Computed values

| Crystal | Space group | Method | Result |
|---|---|---|---|
| Ni4SiGe3 | Pm | DFT-PBEsol | unit cell volume 102.2 Å³; number of formula units Z 1 |
| rhombohedral SrGe4 | R-3m | r2SCAN+rVV10 | conventional cell volume (hexagonal axes, Z = 3) 364.5 Å³ |
| tetragonal Mg2HgZnSe4 | I-42m | r2SCAN+rVV10 | volume of the conventional unit cell 411.7 Å³; number of atoms in the cell 16; volume per atom 25.73 Å³ |
| orthorhombic SrSn2 | Imma | DFT-r2SCAN | volume of the unit cell 376.4 Å³; number of atoms in the cell 12 |
| B2 WMo | - | DFT (LDA) | volume of the conventional unit cell 30.61 Å³; number of formula units Z 1 |
| ilmenite NaSbO3 | R-3 | DFT-PBEsol | conventional cell volume (hexagonal axes, Z = 6) 394.9 Å³ |
| orthorhombic Ru3Ni | Pmmm | MACE-MPA-0 (machine-learned potential) | unit cell volume 53.06 Å³; number of formula units Z 1; volume per atom 13.27 Å³ |
| trigonal Cs2MgCrH6 | P-3m1 | LAK | unit cell volume 177.9 Å³; number of formula units Z 1 |